Calculated properties

At the spin-polarised G0W0 from HSE06 (with r2SCAN+U's spin-orbit coupling added) level, MnSb2F12 [P-1] (start: HSE06) shows a HSE06+G0W0 band gap with spin-orbit coupling of 7.07 eV, a CBM spin splitting (G0W0+SOC, HSE06 starting point) of 0.21 eV and an energy of the lowest unoccupied d state above the CBM (G0W0 on HSE06, with SOC) of 3.87 eV.